{"compound": "GaF3", "space_group": "Pnma", "method": "r2SCAN shifted to the HSE06 gap", "refractive index n (λ → ∞)": 1.45, "electronic contribution to the dielectric constant": 2.09, "refractive index n (λ = 589 nm)": 1.45, "optical anisotropy Δn in the long-wavelength limit": 0.001, "Δn at 589 nm": 0.001, "V-number": 99, "experiment": "GaF3 (R-3c): refractive index 1.457 (at 589 nm)"}